Computed values

r2SCAN gives InGaSnO5 (P2/m) a shear modulus of 65 GPa and an E-modulus of 170 GPa.

HSE06 predicts that La3SiN4F (No. 62) has a computed Eg (direct) of 3.14 eV.

r2SCAN gives SrCaPd2As2 (P-3m1) a mean atomic volume of 22.5 Å^3/atom.

HSE06 gives Be2GeSiP4 (I-4) a computed bandgap of 1.57 eV.